Computed values

Q: What does r2SCAN give for orthorhombic PZO (PbZrO₃) in Pbam?
A: The thermal pressure coefficient along the a axis at 300 K is 1.4 MPa/K, the b-axis thermal pressure coefficient at 300 K is 1.8 MPa/K and the thermal pressure coefficient along the c axis at 300 K is 4.0 MPa/K.

Q: What does r2SCAN give for tetragonal BaAg₂Sn₂ in I4/mmm?
A: The thermal pressure coefficient along the a axis at 300 K is 2.9 MPa/K, the b-axis thermal pressure coefficient at 300 K is 2.9 MPa/K and the thermal pressure coefficient along the c axis at 300 K is 2.3 MPa/K.

Task: estimate the r2SCAN result for rhombohedral Ba₃W₂O₉ in R3̄c.
Answer: thermal pressure coefficient along the a axis at 300 K 3.9 MPa/K, b-axis thermal pressure coefficient at 300 K 3.9 MPa/K and thermal pressure coefficient along the c axis at 300 K 4.2 MPa/K

Task: estimate the r2SCAN result for orthorhombic V₃GeC in Cmcm.
Answer: thermal pressure coefficient along the a axis at 300 K 3.9 MPa/K, b-axis thermal pressure coefficient at 300 K 5.7 MPa/K and thermal pressure coefficient along the c axis at 300 K 5.3 MPa/K